Computed values

TM gives Al2BAs3 (Imm2) a unit-cell volume of 231.9 Å³ and a number of formula units Z of 2. r2SCAN predicts that Na2 O6 Os1 Sn1 (C2/m) has a unit-cell volume of 237.4 Å³ and a number of formula units Z of 2. PBEsol gives magnesium telluride (R3m) a volume of the unit cell (hexagonal axes) of 601.3 Å³, a number of atoms in the cell of 18 and a volume per atom of 33.41 Å³. r²SCAN+D3(BJ) gives C$_{20}$H$_{14}$N$_2$ (P-1) (remark: doubtful: the cell isn't fully relaxed) a cell volume (72 atoms) of 636.8 Å³ and a volume per atom of 8.844 Å³. r²SCAN+rVV10 gives C2 O5 Tl2 (C2/c) a cell volume V of 535.7 Å³ and a number of atoms in the cell of 36. r2SCAN predicts that Ce2 Mg1 Ni2 (P4/mbm) has a unit cell volume of 203.6 Å³ and a number of formula units Z of 2. GFN1-xTB (tight binding) gives O8 Ti3 Zr1 (P-4m2) a cell volume V of 131.5 Å³, a number of atoms in the cell of 12 and a volume per atom of 10.96 Å³. LDA predicts that S9 Se1 Sn4 Ta1 (P3m1) has a cell volume (15 atoms) of 316.6 Å³. PBEsol predicts that As3 B1 In4 Sb2 (Cm) has a unit-cell volume (Z = 2) of 539.6 Å³. PBEsol gives Hg3 Mg1 S1 Se1 Te2 (Pm) a unit cell volume of 241.1 Å³ and a number of atoms in the cell of 8. PBEsol predicts that Al1 As2 In5 P4 (P3m1) has a unit cell volume of 308.2 Å³ and a number of formula units Z of 1. PBE gives Au1 La1 O2 (P6$_3$/mmc) a conventional cell volume of 157.3 Å³, a number of atoms in the cell of 8 and a volume per atom of 19.67 Å³. r2SCAN gives Co4 Hf8 Sb3 Sn1 (Cm) a unit cell volume (32 atoms) of 617.3 Å³. r2SCAN predicts that Al1 Ga1 In2 N4 (I-4) has a volume of the unit cell of 208.7 Å³ and a number of formula units Z of 2. WC predicts that La1 Rb1 Se2 (R-3m) has a cell volume V (hexagonal axes, 12 atoms) of 399.2 Å³. r2SCAN gives FeSbTe (P21/c) a unit-cell volume of 256.3 Å³ and a number of formula units Z of 4. PET-OMat-S (machine-learned potential) gives Br3 Rb1 Ta1 (P6$_3$/mmc) a volume of the conventional unit cell (10 atoms) of 316.0 Å³ and a volume per atom of 31.60 Å³. PBE predicts that cubic perovskite MgAgF3 (Pm-3m) has a volume of the conventional unit cell of 62.93 Å³ and a number of formula units Z of 1. r2SCAN gives Ge1 Mg2 Sr1 (P4/nmm) a volume of the conventional unit cell of 210.8 Å³ and a number of formula units Z of 2. PBEsol predicts that Cd1 K4 P2 (R-3m) has a cell volume (hexagonal axes, Z = 3) of 736.3 Å³ and a volume per atom of 35.06 Å³. PET-OMAD-S (machine-learned potential) predicts that As8 Ge1 Mg4 Sn3 (P1) has a cell volume of 429.8 Å³ and a number of formula units Z of 1. r²SCAN+rVV10 predicts that Nb1 Pt2 Se3 (P2$_1$/m) has a cell volume of 258.5 Å³ and a number of formula units Z of 2. LDA predicts that Ag2 Cd1 S4 (I4$_1$/a) has a conventional cell volume (Z = 4) of 534.2 Å³ and a volume per atom of 19.08 Å³. MACE-MPA-0 (machine-learned potential) gives B1 Ni2 Rh4 Ti2 (I4/mmm) a cell volume V of 233.6 Å³, a number of atoms in the cell of 18 and a volume per atom of 12.98 Å³. r²SCAN+D3(BJ) gives In3GaSe2S2 (R3m) a conventional cell volume (hexagonal axes) of 639.9 Å³ and a number of formula units Z of 3. PBEsol predicts that Ti2GaN (P63/mmc) has a unit cell volume of 101.3 Å³, a number of formula units Z of 2 and a volume per atom of 12.66 Å³. vdW-DF-cx predicts that Nb1 Sb1 Ti1 (I4mm) has a unit cell volume (Z = 2) of 110.8 Å³ and a volume per atom of 18.47 Å³. r²SCAN+SOC gives Mo3 W1 (Immm) a unit cell volume (8 atoms) of 125.7 Å³. r²SCAN0 predicts that Al4 B14 Ba6 O33 (P-1) has a cell volume (Z = 2) of 1414 Å³. SevenNet-l3i5 (machine-learned potential) gives In1 O1 Sr3 (Pm-3m) a unit cell volume (Z = 1) of 144.3 Å³ and a volume per atom of 28.85 Å³. r2SCAN gives YbRh2 (Fd-3m) a unit cell volume (24 atoms) of 415.4 Å³ and a volume per atom of 17.31 Å³. r²SCAN+rVV10 predicts that Cd1 Li2 O4 Si1 (I-4) has a unit-cell volume of 177.1 Å³ and a number of atoms in the cell of 16.